zinc blende ZnTe
functional: PBE
unit cell volume: 234.5 Å³
number of formula units Z: 4

NbMo3Ru4 [P-6m2]
functional: MACE-MPA-0 (machine-learned potential)
unit cell volume: 121.2 Å³
number of formula units Z: 1

Zn2Ni2PdPtO8 [P2221]
functional: r2SCAN+U
unit cell volume (Z = 2): 303.8 Å³

RbLiBr2 [Immm]
functional: vdW-DF2
unit cell volume: 526.1 Å³
number of atoms in the cell: 16

ditantalum pentoxide (Ta2O5) [Pmmn]
functional: PBEsol
unit cell volume (14 atoms): 192.9 Å³
volume per atom: 13.78 Å³

BaSr2Zr3O9 [P4/mmm]
functional: rigid-ion Morse (force field)
unit cell volume: 217.7 Å³
number of atoms in the cell: 15

ZrTi2FeNi2 [P21/m]
functional: PBEsol
unit cell volume (Z = 2): 167.5 Å³

Zn2SeTe [P-4m2]
functional: Stillinger-Weber (force field)
unit cell volume (4 atoms): 102.6 Å³

BaAl2S4 [Cccm]
functional: r2SCAN+D4
unit cell volume: 710.8 Å³
number of atoms in the cell: 28

GaTeI [Pna21]
functional: rev-vdW-DF2
unit cell volume: 434.3 Å³
number of formula units Z: 4
volume per atom: 36.19 Å³

Cu2TiSe2Te [Imm2]
functional: PBEsol
unit cell volume: 272.8 Å³
number of atoms in the cell: 12

Zr2Sb2O7 [P42/ncm]
functional: r2SCAN
unit cell volume (44 atoms): 558.4 Å³

K2BaCd2O4 [C2/m]
functional: PBEsol
unit cell volume: 350.9 Å³
number of formula units Z: 2

Cs2NaSbF6 [Fm-3m]
functional: r2SCAN
unit cell volume (40 atoms): 740.8 Å³

W3S7 [P63cm]
functional: r2SCAN+rVV10
unit cell volume (20 atoms): 413.0 Å³
volume per atom: 20.65 Å³

Nb6As2S7 [Cm]
functional: r2SCAN
unit cell volume: 543.6 Å³
number of formula units Z: 2